We ran DFT-PBEsol on a neutral Zn-on-Pd antisite (site 4 of 4) in Bi2ZnPd9 [P4/mmm] (24-site supercell) and found that its density of states within about 0.4 eV of the Fermi energy is 0.399 states/eV per atom. We ran DFT-PBEsol on GaIn6NAs6 [R3m] and found that its density of states within about 0.4 eV of the Fermi energy is 0.111 states/eV per atom. When a substitutional As impurity at the N site (next to 2 Mg and 4 Zr) in Zr3MgN4 [I4/mmm] (1-in-20 replacement) is calculated with hybrid DFT (HSE06), the density of states within about 0.4 eV of the Fermi energy is 0.180 states/eV per atom. When a neutral vacancy on the Zn sublattice in ZnZr4N3 [P63/mmc] (48-site supercell) is calculated with DFT (r2SCAN), the density of states within about 0.4 eV of the Fermi energy is 0.425 states/eV per atom. We ran hybrid DFT (HSE06) on Sn2TiWS8 [C2/m] and found that its density of states within about 0.4 eV of the Fermi energy is 0.304 states/eV per atom. We ran DFT-PBEsol on In5Pt2Hf4 [P2/m] (biaxial ε∥ = -0.75%, (001) plane) and found that its density of states within about 0.4 eV of the Fermi energy is 0.515 states/eV per atom, its strain energy is 1.190 meV/atom and its mean in-plane stress σ∥ (positive = tensile) is -0.938 GPa. When BiSc4Te3 [Pmm2] is calculated with hybrid DFT (HSE06), the density of states within about 0.4 eV of the Fermi energy is 0.431 states/eV per atom. We ran DFT (r2SCAN) on a neutral vacancy on the Ni sublattice (site 1 of 4) in Ni8YLa3 [Cm] (36-site supercell) and found that its density of states within about 0.4 eV of the Fermi energy is 0.668 states/eV per atom.